We ran PBE on ZrNbAu₂ (space group Amm2, No. 38) and found that its conventional cell volume (Z = 2) is 150.3 Å³. When wurtzite ZnSe (space group P6₃mc, No. 186) is calculated with PBEsol, the conventional cell volume is 89.45 Å³ and the number of formula units Z is 2. We ran PBEsol on Hf₃Co₃Ge₂Si (space group P6̄, No. 174) and found that its conventional cell volume (9 atoms) is 130.8 Å³. We ran MEAM (force field) on D022 VNi₃ and found that its conventional cell volume (Z = 2) is 95.99 Å³. We ran r2SCAN on MoBS (space group P3̄m1, No. 164) and found that its conventional cell volume is 82.86 Å³ and its number of formula units Z is 2. We ran PBEsol on Ru₂Si (space group Pnma, No. 62) and found that its conventional cell volume is 154.1 Å³ and its number of atoms in the cell is 12. We ran SevenNet-0 (machine-learned potential) on BaSrCdTeO₆ (space group Cm, No. 8) and found that its conventional cell volume (20 atoms) is 296.7 Å³. We ran PET-OMat-S (machine-learned potential) on Ge2Sc2STe4 (space group Cm) and found that its conventional cell volume is 500.0 Å³ and its number of atoms in the cell is 18. When Li₂SnF₆ (space group P321, No. 150) is calculated with PBEsol, the conventional cell volume is 311.6 Å³ and the number of atoms in the cell is 27. We ran r2SCAN+rVV10 on L21 Co₂MnSi and found that its conventional cell volume is 172.8 Å³ and its number of formula units Z is 4. We ran PET-OMAD-S (machine-learned potential) on Sc₂InAl₂N₅ (space group I4mm, No. 107) and found that its conventional cell volume is 209.6 Å³ and its number of formula units Z is 2. When CaNb₂O₆ (space group C2/m, No. 12) is calculated with r2SCAN, the conventional cell volume (Z = 2) is 248.0 Å³. We ran PBEsol on MgZnSn₂O₆ (space group R3, No. 146) and found that its conventional cell volume (hexagonal axes, 30 atoms) is 337.7 Å³ and its volume per atom is 11.26 Å³. When LiAgCl₂ (space group R3̄m, No. 166) is calculated with PBEsol, the conventional cell volume (hexagonal axes, Z = 3) is 221.2 Å³. When Ce₃PuO₄Cl₄ (space group P4mm, No. 99) is calculated with r2SCAN+U, the conventional cell volume is 227.3 Å³ and the number of formula units Z is 1. We ran LDA on SiGe₉ (space group R3m, No. 160) and found that its conventional cell volume (hexagonal axes) is 658.3 Å³, its number of formula units Z is 3 and its volume per atom is 21.94 Å³. When HfFeSn (space group F4̄3m, No. 216) is calculated with r2SCAN, the conventional cell volume is 240.6 Å³ and the number of formula units Z is 4. When Sn₂Se₃Te (space group P3m1, No. 156) is calculated with PBE+D3(BJ), the conventional cell volume (12 atoms) is 309.2 Å³. We ran HSE06 on K2ZnSi4 (space group P-4m2) and found that its conventional cell volume (7 atoms) is 263.7 Å³. When ZrCuSn (space group P6₃mc, No. 186) is calculated with r2SCAN, the conventional cell volume is 112.6 Å³ and the number of formula units Z is 2. We ran r2SCAN on La2Ir2O7 (space group Fd-3m) and found that its conventional cell volume is 1156 Å³, its number of formula units Z is 8 and its volume per atom is 13.14 Å³. We ran r2SCAN on TaVCo (space group Imma, No. 74) and found that its conventional cell volume (12 atoms) is 163.8 Å³ and its volume per atom is 13.65 Å³. We ran PBEsol on Cs4TeSSe4 (space group Cm) and found that its conventional cell volume (20 atoms) is 736.5 Å³. We ran LDA on SiSn (space group P3m1, No. 156) and found that its conventional cell volume is 157.0 Å³, its number of formula units Z is 3 and its volume per atom is 26.17 Å³. When Lu16O16TeSe7 (space group C2/m) is calculated with r2SCANh, the conventional cell volume is 1313 Å³ and the number of formula units Z is 2. When Ti3N (space group R-3) is calculated with r2SCAN, the conventional cell volume (hexagonal axes, Z = 6) is 330.5 Å³. When Ru₂GeSi (space group P2₁/m, No. 11) is calculated with MACE-MPA-0 (machine-learned potential), the conventional cell volume is 115.3 Å³ and the number of formula units Z is 2. We ran HSE06 on Ta₂AuMg (space group P4/mmm, No. 123) and found that its conventional cell volume (Z = 1) is 72.05 Å³ and its volume per atom is 18.01 Å³. We ran r2SCAN+rVV10 on PbBr4 (space group P-43m) and found that its conventional cell volume (Z = 1) is 176.4 Å³. When Li₄ZnTeO₆ (space group C2, No. 5) is calculated with r2SCAN, the conventional cell volume is 223.0 Å³ and the number of atoms in the cell is 24. We ran MACE-MPA-0 (machine-learned potential) on Mn₂P (space group I4/mcm, No. 140) and found that its conventional cell volume (12 atoms) is 131.1 Å³. We ran PBE on YSc₂AlN₄ (space group P4/mmm, No. 123) and found that its conventional cell volume (Z = 1) is 94.68 Å³ and its volume per atom is 11.84 Å³.